Task: estimate the HSE06 + SOC result for conduction-band electrons in SnMgAg2S4 [I-4].
Answer: Seebeck coefficient at 900 K (doping 1e+18 per cm³) -450 μV/K, Seebeck coefficient at 900 K (doping 1e+19 per cm³) -258 μV/K and Seebeck coefficient at 900 K (doping 1e+20 per cm³) -101 μV/K

Q: What does HSE06 + SOC give for conduction-band electrons in AlZnAgF6 [P-31c]?
A: The Seebeck coefficient at 900 K (doping 1e+18 per cm³) is -558 μV/K, the Seebeck coefficient at 900 K (doping 1e+19 per cm³) is -362 μV/K and the Seebeck coefficient at 900 K (doping 1e+20 per cm³) is -178 μV/K.

Task: estimate the r²SCAN + SOC result for holes in MgBeSe2 [I-42d].
Answer: Seebeck coefficient at 900 K (doping 1e+18 per cm³) 717 μV/K, Seebeck coefficient at 900 K (doping 1e+19 per cm³) 519 μV/K, Seebeck coefficient at 900 K (doping 1e+20 per cm³) 325 μV/K and Seebeck coefficient at 900 K (doping 1e+21 per cm³) 151 μV/K

Q: What does HSE06 + SOC give for holes in Bi3AlO6 [Cmc21]?
A: The Seebeck coefficient at 900 K (doping 1e+18 per cm³) is 830 μV/K, the Seebeck coefficient at 900 K (doping 1e+19 per cm³) is 632 μV/K, the Seebeck coefficient at 900 K (doping 1e+20 per cm³) is 434 μV/K and the Seebeck coefficient at 900 K (doping 1e+21 per cm³) is 239 μV/K.

Q: What does HSE06 + SOC give for conduction-band electrons in AuCsS [Cmcm]?
A: The Seebeck coefficient at 900 K (doping 1e+18 per cm³) is -583 μV/K, the Seebeck coefficient at 900 K (doping 1e+19 per cm³) is -386 μV/K, the Seebeck coefficient at 900 K (doping 1e+20 per cm³) is -198 μV/K and the Seebeck coefficient at 900 K (doping 1e+21 per cm³) is -90 μV/K.

Q: What does r²SCAN + SOC give for hole-type charge carriers in Ca2BaS3 [P-3m1]?
A: The Seebeck coefficient at 900 K (doping 1e+18 per cm³) is 708 μV/K, the Seebeck coefficient at 900 K (doping 1e+19 per cm³) is 510 μV/K, the Seebeck coefficient at 900 K (doping 1e+20 per cm³) is 318 μV/K and the Seebeck coefficient at 900 K (doping 1e+21 per cm³) is 152 μV/K.

Q: What does HSE06 + SOC give for hole-type charge carriers in Li2Si [R-3m]?
A: The Seebeck coefficient at 900 K (doping 1e+18 per cm³) is -7 μV/K, the Seebeck coefficient at 900 K (doping 1e+19 per cm³) is -7 μV/K, the Seebeck coefficient at 900 K (doping 1e+20 per cm³) is -7 μV/K and the Seebeck coefficient at 900 K (doping 1e+21 per cm³) is -9 μV/K.

Task: estimate the r²SCAN + SOC result for conduction-band electrons in ZnLi2GeO4 [Pmn2_1].
Answer: Seebeck coefficient at 900 K (doping 1e+18 per cm³) -519 μV/K, Seebeck coefficient at 900 K (doping 1e+19 per cm³) -323 μV/K and Seebeck coefficient at 900 K (doping 1e+20 per cm³) -145 μV/K

Q: What does HSE06 + SOC give for conduction-band electrons in melilite-type V2ZnNa2O7 (remark: The electrons are so heavy that they may hop rather than move in bands, which the calculation assumes)?
A: The Seebeck coefficient at 900 K (doping 1e+18 per cm³) is -842 μV/K, the Seebeck coefficient at 900 K (doping 1e+19 per cm³) is -644 μV/K, the Seebeck coefficient at 900 K (doping 1e+20 per cm³) is -445 μV/K and the Seebeck coefficient at 900 K (doping 1e+21 per cm³) is -243 μV/K.

Task: estimate the HSE06 + SOC result for electrons in ThReB4 [Cmmm].
Answer: Seebeck coefficient at 900 K (doping 1e+18 per cm³) -11 μV/K, Seebeck coefficient at 900 K (doping 1e+19 per cm³) -11 μV/K, Seebeck coefficient at 900 K (doping 1e+20 per cm³) -11 μV/K and Seebeck coefficient at 900 K (doping 1e+21 per cm³) -9 μV/K

Task: estimate the HSE06 + SOC result for conduction-band electrons in ordered inverse spinel In2MgO4 [P4_122].
Answer: Seebeck coefficient at 900 K (doping 1e+18 per cm³) -467 μV/K, Seebeck coefficient at 900 K (doping 1e+19 per cm³) -273 μV/K and Seebeck coefficient at 900 K (doping 1e+20 per cm³) -108 μV/K

Q: What does r²SCAN + SOC give for conduction-band electrons in Sn2SrBa3 [Ibam] (remark: The undoped crystal's own electrons and holes change the coefficient by 10 μV/K or more up to 10¹⁸ per cm³ at 300 K, up to 10¹⁹ at 600 K and up to 10²⁰ at 900 K, and the second set's often at heavier doping and lower temperature too. Those values, of which some even have their sign reversed, hang on the gap, and on giving electrons and holes the same relaxation time. r2SCAN usually makes a gap too narrow)?
A: The Seebeck coefficient at 900 K (doping 1e+20 per cm³) is -218 μV/K and the Seebeck coefficient at 900 K (doping 1e+21 per cm³) is -124 μV/K.

Q: What does HSE06 + SOC give for electrons in In2Te2Se [Cc]?
A: The Seebeck coefficient at 900 K (doping 1e+18 per cm³) is -469 μV/K, the Seebeck coefficient at 900 K (doping 1e+19 per cm³) is -287 μV/K and the Seebeck coefficient at 900 K (doping 1e+20 per cm³) is -181 μV/K.

Task: estimate the HSE06 + SOC result for conduction-band electrons in Ge3Sb4O12 [I-43d].
Answer: Seebeck coefficient at 900 K (doping 1e+18 per cm³) -773 μV/K, Seebeck coefficient at 900 K (doping 1e+19 per cm³) -574 μV/K, Seebeck coefficient at 900 K (doping 1e+20 per cm³) -376 μV/K and Seebeck coefficient at 900 K (doping 1e+21 per cm³) -176 μV/K

Task: estimate the r²SCAN + SOC result for hole-type charge carriers in Ga4ZnAs4S [R3m] (remark: The undoped crystal's own electrons and holes change the coefficient by 10 μV/K or more up to 10¹⁸ per cm³ at 900 K, and the second set's often at heavier doping and lower temperature too. Those values hang on the gap, and on giving electrons and holes the same relaxation time. r2SCAN usually makes a gap too narrow. HSE06 gives these bands a gap of 1.32 eV).
Answer: Seebeck coefficient at 900 K (doping 1e+18 per cm³) 550 μV/K, Seebeck coefficient at 900 K (doping 1e+19 per cm³) 366 μV/K, Seebeck coefficient at 900 K (doping 1e+20 per cm³) 195 μV/K and Seebeck coefficient at 900 K (doping 1e+21 per cm³) 83 μV/K

Task: estimate the HSE06 + SOC result for hole-type charge carriers in Rb3VO8C [Cm] (remark: The holes are so heavy that they may hop rather than move in bands, which the calculation assumes).
Answer: Seebeck coefficient at 900 K (doping 1e+18 per cm³) 801 μV/K, Seebeck coefficient at 900 K (doping 1e+19 per cm³) 603 μV/K, Seebeck coefficient at 900 K (doping 1e+20 per cm³) 404 μV/K and Seebeck coefficient at 900 K (doping 1e+21 per cm³) 200 μV/K